Simulation summary

## PtPd2Ni5Si4 [Pm, no. 6], Ga(Si) center (next to 5 Ni, 2 Pd and 2 Pt), 1 in 8
MACE-MPA-0 (machine-learned potential) results
substitution energy: 0.39 eV

## Ta2NbW [Fm-3m, no. 225]
r²SCAN results
interband ε2 (0.5 eV): 27
interband ε2 (0.75 eV): 10
interband ε2 (1 eV): 7.0
interband ε2 (1.25 eV): 8.0
interband ε2 (1.5 eV): 12
interband ε2 (2 eV): 13

## ordered Ca3In0.5Ga0.5 [I4/mmm, no. 139]
r²SCAN results
states at the Fermi level per eV per atom of its element (Ca 3d): 0.61
states at the Fermi level per eV per atom of its element (In 5s): 0.050
states at the Fermi level per eV per atom of its element (In 5p): 0.58
states at the Fermi level per eV per atom of its element (Ga 4s): 0.044
states at the Fermi level per eV per atom of its element (Ga 4p): 0.68

## SrPdRhO6 [P312, no. 149]
r2SCAN shifted to the HSE06 gap results
computed onset above band gap: 0.23 eV
onset of direct absorption at 10 per μm: 1.44 eV
direct absorption at 589 nm: 18 per μm
efficiency of an ideal solar cell 0.5 μm thick by direct absorption: 25.1 %

## ordered Cs1.5K0.5HgCl4 [P-3m1, no. 164]
r2SCAN+rVV10 results
hole mass (in the ab plane): 2.9 m_e
hole mass (along c): 12 m_e

## BaNdCuO2(BO3) [P4bm], at 300 K
r²SCAN results
frequency below which heat is carried in 100 nm grains (50%): 77 cm-1
frequency below which heat is carried in 100 nm grains (90%): 322 cm-1

## MnFe14Zn [Cmmm, no. 65]
r2SCAN+rVV10 results
density of states within about 0.4 eV of the Fermi level: 0.750 states/eV per atom
spin polarisation near the Fermi level: -55.05 %
largest spin moment on one atom: 3.265 μB

## FeRu2(CO)6Cl6·3H2O [P-1]
r2SCAN+U+rVV10 results
other spins edge below the valence band top: 0.89 eV
other spins edge above the conduction band bottom: 0.02 eV

## epsilon-vanadyl phosphate [Cc, no. 9], at 600 K
r²SCAN results
median free path (heat carriers): 7.5 nm
median speed (heat carriers): 3.2 km/s
median lifetime (heat carriers): 2.1 ps

## Sr3S2Se [P-3m1, no. 164]
GLLB-SC results
hole mass (harmonic mean over directions): 0.694 m_e

## AlCH [P4/nmm, no. 129]
HSE06 results
computed band gap: 1.78 eV

## Ag6BiF12 [P-1, no. 2], (001) slab, top layer Ag, then F and AgF
r²SCAN results
work function: 6.45 eV

## Ni3Zn2Al [P-3m1, no. 164]
r²SCAN results
quadrupole coupling size (Al): 0.731 MHz
highest NQR line (Al): 0.219 MHz

## Ti2Pd2Zn3 [C2/m, no. 12]
r²SCAN results
elastic constant (C44): 34.1 GPa
elastic constant (C55): 41.2 GPa
elastic constant (C66): 65.4 GPa
elastic constant (C15): -12.0 GPa
elastic constant (C25): 23.4 GPa
elastic constant (C35): 8.2 GPa

## Y6Pt3Al2Ga [C2]
HSE03 results
volume: 23.3 Å³ per atom

## NaGaO2 [Pna21], Na on Ga's site
DD-RSH-CAM results
transition level above valence band (-1/-2): 4.61 eV
transition level below conduction band (-1/-2): 2.35 eV

## monoclinic Sr2CdWO6, at 300 K
r²SCAN results
lattice thermal conductivity within one 100 nm grain (a): 2.1 W/(m K)
lattice thermal conductivity within one 100 nm grain (b): 2.0 W/(m K)
lattice thermal conductivity within one 100 nm grain (c): 2.2 W/(m K)

## TlSrVS4 [P2_1/m, no. 11]
r2SCAN+rVV10 results
hole mass (along b): 0.46 m_e
hole mass (at 11° from [10−1]): 3.8 m_e
hole mass (at 4° from [101]): 5.4 m_e

## PuCuAsF [P4/nmm]
r²SCAN results
magnetic moment: 0.00 μB per atom

## Ag(AsF6)F [Imma]
r²SCAN results
magnetic moment: 0.00 μB per atom

## ordered Ga0.5Al0.5Te [Cm, no. 8], (40-1) slab
r2SCAN+rVV10 results
remark: perhaps lowered by a distortion
surface energy: 0.34 J/m²

## Ti3Pt12Cu [P4/mmm, no. 123]
SevenNet-0 (machine-learned potential) results
formation energy: -0.70 eV per atom

## TaW2 [I4/mmm, no. 139]
r²SCAN results
interband ε2 (3 eV): 20
interband ε2 (5 eV): 18

## Ag2CdSnSe2S2 [C2], Ru on Sn's site
the study of a defect (r2SCAN+rVV10, along one configuration coordinate) results
width of the defect's emission band at half its height, at 300 K: 0.18 eV

## Pt2Zn3 [Fdd2]
r²SCAN results
resistivity times mean free path along worst axis: 15.4 ×10⁻¹⁶ Ω m²

## Si–H glass (95 at.% Si and 5 at.% H, 2.243 g/cc)
r2SCAN+rVV10 results
remark: a learned potential made the glass
harmonic heat capacity (500 K): 0.846 J/(g K)
harmonic heat capacity (600 K): 0.869 J/(g K)

## La6Rh2PtN [R3, no. 146]
r²SCAN results
resistivity times mean free path along worst axis: 43.0 ×10⁻¹⁶ Ω m²

## K3ZnF6 [P-1, no. 2]
HSE06 results
formation energy: -2.37 eV per atom

## Ni3Sb(PO4)4 [Pm]
r2SCAN+U results
formation energy: -1.94 eV per atom

## V3ZnC [Cmcm, no. 63]
r²SCAN results
field gradient Vzz (Zn): 5.50 ×10²¹ V/m²
field gradient's asymmetry (Zn): 0.90
quadrupole coupling size (Zn): 16.2 MHz
highest NQR line (Zn): 4.36 MHz
field gradient Vzz (C): 0.58 ×10²¹ V/m²
field gradient's asymmetry (C): 0.07

## La3Ni2P2N3 [I4/mmm], (101) surface, ending in half a plane of N over La and Ni
r²SCAN results
work function: 2.76 eV

## LaTaNbCu2 [I-4m2, no. 119]
PET-OMAD-S (machine-learned potential) results
lowest optical phonon at the zone centre (negative if imaginary): 69.94 cm⁻¹